First-principles data

Task: estimate the r²SCAN+U result for a random solid solution of Ca<sub>2</sub>Ni<sub>0.75</sub>Co<sub>0.25</sub>WO<sub>6</sub> (P2<sub>1</sub>/c, No. 14).
Answer: mean magnitude of m<sub>s</sub>(Ni) inside atomic spheres 1.71 μB and mean magnitude of m<sub>s</sub>(Co) inside atomic spheres 2.61 μB

Q: What does r²SCAN+U give for a random alloy of Mo0.25Ge0.75O2 (P42/mnm)?
A: The mean magnitude of m<sub>s</sub>(Mo) inside atomic spheres is 1.11 μB.

Q: What does r²SCAN+U give for a random solid solution of Pd<sub>0.5</sub>V<sub>0.5</sub>F<sub>3</sub> (C2/c, No. 15)?
A: The mean magnitude of m<sub>s</sub>(Pd) inside atomic spheres is 0.98 μB and the mean magnitude of m<sub>s</sub>(V) inside atomic spheres is 1.10 μB.

Q: What does r²SCAN+U give for a random solid solution of LuCo<sub>0.25</sub>Ni<sub>0.75</sub>O<sub>3</sub> (Pnma, No. 62)?
A: The mean magnitude of m<sub>s</sub>(Co) inside atomic spheres is 0.05 μB, the mean magnitude of m<sub>s</sub>(Ni) inside atomic spheres is 1.13 μB and the mean magnitude of m<sub>s</sub>(O) inside atomic spheres is 0.05 μB.

Task: estimate the r²SCAN result for a random solid solution of CoNiB (I4/mcm, No. 140).
Answer: mean magnitude of m<sub>s</sub>(Ni) inside atomic spheres 0.22 μB and mean magnitude of m<sub>s</sub>(Co) inside atomic spheres 1.42 μB